Calculated properties

Formula & Space group & Functional & Result \\
\hline
AuSbO2 & R-3m & PW91 & volume of the conventional unit cell (hexagonal axes, 12 atoms) 215.9 Å³ \\
Ge4STe2Se & Pm & rVV10 & unit cell volume (8 atoms) 215.7 Å³ \\
Mg11Ag4Zn9 & Cmmm & r2SCAN meta-GGA & cell volume V (48 atoms) 846.2 Å³ \\
Mg2In & Pnma & DFT (PBEsol) & volume of the conventional unit cell 267.4 Å³; number of atoms in the cell 12; volume per atom 22.28 Å³ \\
RhCo & P-3m1 & r2SCAN meta-GGA & cell volume V 75.30 Å³; number of atoms in the cell 6 \\
MgAgZn2 & I4/mmm & PET-MAD-S 1.6 (machine-learned potential) & volume of the unit cell 127.7 Å³; number of atoms in the cell 8 \\
YIn2Cu3O6 & C2/m & PET-OMAD-S (machine-learned potential) & unit-cell volume 339.2 Å³; number of atoms in the cell 24; volume per atom 14.13 Å³ \\
WSeO6 & Fm-3m & DFT (PBEsol) & unit-cell volume (32 atoms) 387.5 Å³ \\
Fe3Ni13 & P-6m2 & r2SCAN meta-GGA & volume of the conventional unit cell (Z = 1) 171.8 Å³; volume per atom 10.74 Å³ \\
orthorhombic calcium chloride & Pnnm & AM05 & volume of the unit cell (6 atoms) 170.5 Å³ \\
BiSb3 & R-3m & r²SCAN+rVV10 & cell volume (hexagonal axes) 765.6 Å³; number of formula units Z 6; volume per atom 31.90 Å³ \\
Na3Ni5O10Br2 & P1 & r²SCAN+U & unit cell volume 295.6 Å³; number of atoms in the cell 20 \\